Calculations on Ru₂Mg₃La₃ (C2/m, monoclinic) with r²SCAN+rVV10 yield a calculated VBM–CBM gap of 0.0 eV.
With HSE06, we obtain for MnCu2Ga (Fm-3m) (started as Fm-3m) a calculated VBM–CBM gap of 0.0 eV.
Calculations on MoAc₆O₁₂ (R-3, rhombohedral) with HSE06 yield a calculated VBM–CBM gap of 3.6 eV.
Measurements on MgO (NaCl type, Fm-3m) find a band gap of 8.0 eV. With r²SCAN, we obtain for magnesia (R3m, rhombohedral) a calculated VBM–CBM gap of 4.3 eV.